Simulation summary

LaSe2Y in P4/mmm was studied in r²SCAN, where its unit-cell volume (4 atoms) equals 105.1 Å³ and its volume per atom equals 26.27 Å³.
Within MACE-MPA-0 (machine-learned potential), CoCr6Nb2NiTa2 in P2/m is found to have a unit-cell volume of 164.2 Å³ and a number of formula units Z of 1.
Pb4S4SeSn4Te3 in R3m was studied in PET-OMat-S (machine-learned potential), where its unit-cell volume (hexagonal axes) equals 1422 Å³ and its number of formula units Z equals 3.
Within r²SCAN, Ga2Hf2W in P4/mbm is found to have a unit-cell volume of 173.8 Å³, a number of atoms in the cell of 10 and a volume per atom of 17.38 Å³.
Within r2SCAN+rVV10, ErPdSb in F-43m is found to have a unit-cell volume (12 atoms) of 274.1 Å³.
Sn3As4 in P-43m was studied in PET-OMAD-S (machine-learned potential), where its unit-cell volume equals 188.7 Å³ and its number of formula units Z equals 1.
Al3AsInP2Sb in Amm2 was studied in r2SCAN+SOC, where its unit-cell volume equals 390.3 Å³ and its number of formula units Z equals 2.
FeNi5Pd12 in Cmmm was studied in r²SCAN, where its unit-cell volume equals 492.8 Å³ and its number of formula units Z equals 2.